Calculated properties

Crystal & Symmetry & Method & Remark & Result \\
\hline
Na₃ReH₆ & Fm3̄m, no. 225 & LDA & another spin order may be lower & magnetic moment 2.0 μB per formula unit \\
ScFe3B2 & P6/mmm & WC & - & magnetic moment per formula unit 3.17 μB \\
HfV₂N₃ & P2/c, no. 13 & r2SCAN & - & total magnetic moment 0.00 μB per formula unit \\
RbNdO₂ & R3̄m, no. 166 & MS-B86bl & other calculations of this phase find no net moment & total spin moment 3.0 μB/formula unit \\
MnZnSe2 & P-4m2 & r2SCAN & - & net magnetisation 0.00 μB per formula unit \\
La₃Mg₃Ru₂ & P4/mmm, no. 123 & r2SCAN+rVV10 & - & magnetic moment 0.00 μB/formula unit \\
Sr₂FeOsO₆ & P4/mmm, no. 123 & PBE & other calculations of this phase find no net moment & magnetic moment 5.34 μB/formula unit \\
Ni2Pt & P21/m & r2SCAN & - & total magnetic moment per formula unit 2.01 μB \\
AgCd₂AlS₄ & Cmmm, no. 65 & r2SCAN+rVV10 & - & net magnetic moment 0.00 μB per formula unit \\
MnAu₂Ag₆ & P1̄, no. 2 & r2SCAN & another spin order may be lower & net magnetisation per formula unit 4.41 μB \\
Mn₈Cr & I4/mmm, no. 139 & PBEsol & another spin order may be lower & magnetic moment 4.90 μB/formula unit \\
CoMnSe₂ & I4̄2d, no. 122 & r2SCAN+rVV10 & - & magnetic moment 2.0 μB per formula unit \\